B2 Os2 Th1 (Fddd, orthorhombic) | DFT-r2SCAN | imaginary part of the dielectric constant due to interband transitions at 3 eV: 16 | imaginary part of the dielectric constant due to interband transitions at 5 eV: 12
Ga1 Ir1 Ru1 V1 (F-43m, cubic) | DFT-r2SCAN | imaginary part of the dielectric constant due to interband transitions at 0.5 eV: 23 | imaginary part of the dielectric constant due to interband transitions at 0.75 eV: 19 | imaginary part of the dielectric constant due to interband transitions at 1 eV: 15 | imaginary part of the dielectric constant due to interband transitions at 1.25 eV: 15 | imaginary part of the dielectric constant due to interband transitions at 1.5 eV: 23 | imaginary part of the dielectric constant due to interband transitions at 2 eV: 32
Ca1 Pd4 Si12 (Im-3, cubic) | DFT-r2SCAN | imaginary part of the dielectric constant due to interband transitions at 3 eV: 19 | imaginary part of the dielectric constant due to interband transitions at 5 eV: 7.0
In3 Ir1 K1 (Pm-3m, cubic) | DFT-r2SCAN | imaginary part of the dielectric constant due to interband transitions at 3 eV: 12 | imaginary part of the dielectric constant due to interband transitions at 5 eV: 4.8